Calculated properties

| formula | space group | theory | energy above hull (E_hull) [meV/atom] | cohesive energy per atom [eV/atom] | density of states at the Fermi energy [per eV per atom] | unrenormalised electronic heat capacity coefficient [mJ/(mol K²)] | ρ_calc [g/cm³] |
|---|---|---|---|---|---|---|---|
| Ca2 Pd6 Si3 | P6̄2m | r2SCAN meta-GGA | 78 | 4.62 | 0.37 | 9.6 | 6.89 |